DFT results

Calculations on Ba$_{10}$ClF$_{4}$N$_{5}$ (R-3m, no. 166) with r²SCAN yield a theoretical E$_{g}$ of 1.19 eV.
Calculations on RaEuSi4N7 (P63mc) with r²SCAN yield a VBM offset between the two spin channels of 0.16 eV and an opposite-spin CBM relative to the overall CBM of 2.88 eV.
With MACE-MPA-0+D3(BJ) (machine-learned potential), we obtain for Cd$_{2}$Hg$_{3}$S$_{6}$Zn (Cm, no. 8) a polycrystalline shear modulus in the Voigt-Reuss-Hill approximation of 13.64 GPa, a Young's modulus E in the Hill approximation of 37.93 GPa, a Hill-averaged Poisson ratio of 0.390, a v$_{L}$ (polycrystal) of 3.524 km/s, a transverse sound velocity v$_{t}$ of the polycrystalline aggregate of 1.494 km/s and a θ$_{D}$ from the mean sound velocity of 173.0 K.
Calculations on BaS$_{4}$W (I4$_{1}$/a, no. 88) with GGA-PBEsol yield a hole conductivity effective mass (directional harmonic mean) of 1.227 m_e.